First-principles data

| Compound | Symmetry | Theory | Result |
|---|---|---|---|
| cubic NaNbO3 | - | BLYP | cell volume V (5 atoms) 64.60 Å³; volume per atom 12.92 Å³ |
| Sc2In2YN5 | R3m | PET-OMat-S (machine-learned potential) | cell volume V (hexagonal axes) 382.3 Å³; number of formula units Z 3; volume per atom 12.74 Å³ |
| low-cristobalite AlPO4 | C2221 | PET-MAD-S 1.6 (machine-learned potential) | cell volume V (24 atoms) 353.9 Å³ |
| tetragonal Ag2GaBSe4 | I-4, tetragonal | r²SCAN+rVV10 | cell volume V 346.1 Å³; number of formula units Z 2; volume per atom 21.63 Å³ |